Simulation summary

HSE06+D3 gives KLiBi₂O₆ [R3] a net moment of 0.00 μB/formula unit.
DFT-r2SCAN predicts that Fe₅Ga₃Ge₂ [P4/mmm] has a net moment of 0.00 μB/formula unit.
DFT-PBEsol gives TiW2NbCo8 [P3m1] (remark: another spin order may be lower) a net moment of 1.92 μB/formula unit.
r2SCAN+rVV10 gives Mg₂OsRuO₈ [P2] (remark: another spin order may be lower) a net moment of 1.98 μB/formula unit.
DFT-PBEsol gives Mn₂CoPt₂Pd₃ [Amm2] (remark: another spin order may be lower) a net moment of 10.55 μB/formula unit.
PBEsol+SOC predicts that Co3AuN [P-4m2] (remark: not the ground state) has a net moment of 0.00 μB/formula unit.
HSEsol predicts that YInSe₂ [Amm2] has a net moment of 0.00 μB/formula unit.
DFT-r2SCAN predicts that RbCuNi2S4 [C2/m] has a net moment of 0.00 μB/formula unit.